{"compound": "orthorhombic TlOH·H2O", "space_group": "Cmc21, no. 36", "method": "optB86b-vdW", "formation enthalpy [eV per atom]": -0.95}
{"compound": "hexagonal Zr5GeSb3", "space_group": "P63/mcm, no. 193", "method": "PBE", "formation enthalpy [eV per atom]": -0.81}
{"compound": "orthorhombic Rb2AgCl", "space_group": "Cmcm, no. 63", "method": "HSE06", "computed bandgap energy [eV]": 0.00}
{"compound": "triclinic LiSb3F10", "space_group": "P1, no. 1", "method": "PET-MAD, harmonic (on a structure that the potential relaxed and DFT didn't)", "lowest Γ-point optical phonon frequency from a machine-learned potential (negative if imaginary) [cm^-1]": 34, "highest Γ-point phonon frequency without LO-TO splitting (machine-learning potential) [cm^-1]": 587, "lowest cell-doubling zone-boundary phonon frequency (MLIP, imaginary modes shown as negative) [cm^-1]": 20, "upper limit of the phonon spectrum predicted by an ML potential [cm^-1]": 614}
{"compound": "orthorhombic VWC", "space_group": "Pmn21, no. 31", "method": "PBEsol", "remark": "without LO-TO splitting", "highest-frequency Γ mode without LO–TO splitting [cm^-1]": 740}
{"compound": "monoclinic La3ONS2", "space_group": "C2/m, no. 12", "method": "r²SCAN", "formation enthalpy [eV per atom]": -2.65}
{"compound": "tetragonal Zr2Ge2SO", "space_group": "P4mm, no. 99", "method": "PBEsol", "computed bandgap energy [eV]": 0.00}
{"compound": "cubic WBe2", "space_group": "Fd-3m, no. 227", "method": "time-dependent LDA", "main peak position of the TDDFT energy-loss function [eV]": 22.9}
{"compound": "Zr3Mo2Si3", "space_group": "P63/mcm", "system": "no spin", "method": "PBE", "D_calc [g cm⁻³]": 6.68, "E_coh [eV per atom]": 6.33, "D(EF) [per eV per atom]": 0.43}
{"compound": "cubic MgHfOsSn", "space_group": "F-43m, no. 216", "method": "r²SCAN", "D_calc [g cm⁻³]": 12.06, "ΔE vs. competing phases [meV per atom]": 225, "E_coh [eV per atom]": 5.12}
{"compound": "orthorhombic ZrNiBe", "space_group": "Pnma, no. 62", "method": "r²SCAN", "formation enthalpy [eV per atom]": -0.39}
{"compound": "trigonal ScAlAs2", "space_group": "P3m1, no. 156", "method": "PBEsol", "elastic constant C33 [GPa]": 92.58, "elastic constant C44 [GPa]": 6.75, "Poisson's ratio (Hill)": 0.406, "vL (polycrystal) [km/s]": 4.681, "S-wave velocity of the polycrystalline material [km/s]": 1.863, "Debye temperature derived from elastic moduli [K]": 213.8}